1. YAu8Al4 (space group I4/mmm): the Boltzmann equation for a metal (on r2SCAN's electron-phonon coupling, with PBEsol's spin-orbit correction) mean free path of electrons at 300 K in r2SCAN, with any correction for spin-orbit coupling 4.2 nm, phonon-limited resistivity at 300 K 40.62 μΩ cm, resistivity at 300 K of a square wire 8 nm wide in r2SCAN, with any correction for spin-orbit coupling 41.0 μΩ cm, Drude lifetime of the electrons at 300 K in r2SCAN, with any correction for spin-orbit coupling 5.9 fs, ratio of the highest to the lowest resistivity by direction in r2SCAN, with any correction for spin-orbit coupling 1.59, phonon-limited resistivity at 300 K along the best direction in r2SCAN, with any correction for spin-orbit coupling 30.53 μΩ cm
2. YCoSi2 (space group Cmcm, orthorhombic): phonons alone in r2SCAN, at 300 K mean free path of electrons at 300 K in r2SCAN, with any correction for spin-orbit coupling 5.4 nm, phonon-limited resistivity at 300 K 24.40 μΩ cm
3. Sc6GeS3 (space group P2_1/m, monoclinic): phonons alone in r2SCAN, at 300 K mean free path of electrons at 300 K in r2SCAN, with any correction for spin-orbit coupling 2.3 nm, phonon-limited resistivity at 300 K 143.85 μΩ cm